r2SCAN+rVV10 with HSE06 band edges run on orthorhombic C₄H₇ClN₂Na₂O₄S (space group No. 74) finished: n-type Fermi-level limit below the conduction band edge = 1.09 eV
r2SCAN+rVV10 with HSE06 band edges run on C18H12Lu2O14 (space group P-1) (remark: only lower bounds) finished: n-type Fermi-level limit below the conduction band edge = 0.25 eV
r2SCAN with HSE06 band edges run on scheelite-type BaMoO4 (space group I41/a) (remark: only lower bounds) finished: n-type Fermi-level limit below the conduction band edge = 0.04 eV
r2SCAN with HSE06 band edges run on monoclinic Hg₆Si₂O₇ (space group No. 12) (remark: only lower bounds) finished: n-type Fermi-level limit below the conduction band edge = 0.20 eV